Computed values

* Ga₂MnI₄Br₄ in C2/m: r2SCAN+U+rVV10 total magnetic moment 0.00 μB per formula unit
* filled skutterudite Ru₄CeAs₁₂: r2SCAN meta-GGA total magnetic moment 0.00 μB per formula unit
* LiTlBa₂Mg₄Cr₂O₂₄P₄ in R3: r2SCAN+rVV10 magnetic moment per formula unit 0.00 μB
* Th2Zn17-type Co₁₇Th₂: r2SCAN meta-GGA total magnetic moment per formula unit 26.54 μB
* CuAl2GeO6 in P-3m1: rev-vdW-DF2 (remark: another spin order may be lower) total magnetization per formula unit 1.12 μB
* lutetium nickel phosphide LuNi₄P₂ in P4₂/mnm: r2SCAN meta-GGA total spin moment 0.00 μB/formula unit
* rhenium aluminum germanide ReAlGe in I4mm: r2SCAN meta-GGA net moment 0.00 μB/formula unit
* beta-GaInO₃: r2SCAN meta-GGA total moment μ_tot 0.00 μB per formula unit
* TiNbO4 in I-4m2: HSEsol total magnetic moment per formula unit 0.72 μB
* copper nickel tin oxide Cu₂NiSnO₄ in P2/m: r2SCAN meta-GGA total moment μ_tot 0.00 μB per formula unit
* VPtSe4 in C2/m: GGA-PBEsol (remark: another spin order may be lower) total spin moment 1.20 μB/formula unit
* Pt3NiV2Si2 in Pm: r2SCAN meta-GGA (remark: another spin order may be lower) magnetic moment 3.90 μB per formula unit
* Fe₆IrPdAl₈ intermetallic in I4/mmm: BEEF-vdW (remark: another spin order may be lower) total spin moment 3.11 μB per formula unit
* Pb2FeNbO6 in P4/mmm: LDA (VWN) (remark: another spin order may be lower) total spin moment per formula unit 3.19 μB
* silver tin telluride AgSn₂Te₃ in Immm: r2SCAN meta-GGA magnetic moment 0.00 μB/formula unit
* thallium scandium selenide TlScSe₂ in R3̄m: HSE06 hybrid DFT total spin moment per formula unit 0.00 μB
* Na2CuTaSe4 in Fddd: HSE06 hybrid DFT net moment 0.00 μB/formula unit
* δ-AlO₂H in Pmn2₁: r2SCAN meta-GGA magnetic moment 0.00 μB/formula unit
* Heusler AlVMn₂: r2SCAN+D3 total magnetic moment 4.14 μB per formula unit
* SrPdNi₄ intermetallic in P6̄m2: OFR2 (remark: another spin order may be lower) total spin moment 2.27 μB per formula unit
* orthorhombic TiNiSi in Pnma: r2SCAN meta-GGA magnetic moment 0.00 μB per formula unit
* indium zirconium iodide In₂ZrI₆ in P2₁/c: r2SCAN+rVV10 total magnetic moment per formula unit 0.00 μB
* molybdenum sulfide Mo₃S₇ in Cm: r2SCAN+rVV10 total magnetic moment 0.00 μB per formula unit
* MgNi2Sn in Fm-3m: GGA-PBE total magnetic moment per formula unit 0.00 μB
* yttrium bismuth tantalum oxide YBi₃Ta₁₂O₃₆ in Cm: r2SCANh total spin moment 0.00 μB/formula unit
* manganese cobalt gallium nitride Mn₂CoGaN in C2/m: r2SCAN meta-GGA total moment μ_tot 0.00 μB per formula unit
* Cr23C6-type Ni₂₃B₆: r2SCAN meta-GGA total spin moment 0.00 μB/formula unit
* ruthenium carbide Ru₄C in P2/m: r2SCAN meta-GGA net moment per formula unit 0.00 μB
* CeIrAl₄Sn₂ intermetallic in P4/mmm: r2SCAN meta-GGA (remark: another spin order may be lower) magnetic moment 1.15 μB per formula unit
* Nb₁₀Co₂Pt₃ intermetallic in Pmn2₁: r2SCAN meta-GGA net moment per formula unit 0.26 μB
* copper magnesium manganese oxide Cu₂MgMn₃O₈ in R3̄m: GGA-PBE magnetic moment per formula unit 0.00 μB
* La2Ni4ZnSi3 in P4mm: r2SCAN meta-GGA (remark: the magnetic order is undecided) net magnetic moment 0.87 μB/formula unit